Calculated properties

With HSE06, we obtain for AuTl2Cl4 in P4/mmm a magnitude of the largest Au magnetic moment within atomic spheres of 0.44 Bohr magnetons and a magnitude of the largest Cl magnetic moment within atomic spheres of 0.11 Bohr magnetons.
Calculations on K5TeO6 in C2/m with HSE06 yield a magnitude of the largest O magnetic moment within atomic spheres of 0.26 Bohr magnetons.
Calculations on C10H18Cu2N4O10 in P-1 with HSE06 yield a magnitude of the largest Cu magnetic moment within atomic spheres of 0.73 Bohr magnetons.
With HSE06, we obtain for USrNa2F8 in I-4m2 a magnitude of the largest U magnetic moment within atomic spheres of 1.71 Bohr magnetons.
With HSE06, we obtain for W2V3O12 in Pbcn a magnitude of the largest V magnetic moment within atomic spheres of 0.69 Bohr magnetons and a magnitude of the largest W magnetic moment within atomic spheres of 0.20 Bohr magnetons.
Calculations on RaMn2Cm2O7 in I4/mmm with HSE06 yield a largest absolute local magnetic moment on Cm (within atomic spheres) of 6.32 Bohr magnetons and a magnitude of the largest Mn magnetic moment within atomic spheres of 3.52 Bohr magnetons.
Calculations on Mn2Rb3I2Br5 in I4/mmm with HSE06 yield a magnitude of the largest Mn magnetic moment within atomic spheres of 4.52 Bohr magnetons.
Calculations on YFeO3 in P63/mmc with HSE06 yield a magnitude of the largest Fe magnetic moment within atomic spheres of 3.91 Bohr magnetons and a magnitude of the largest O magnetic moment within atomic spheres of 0.11 Bohr magnetons.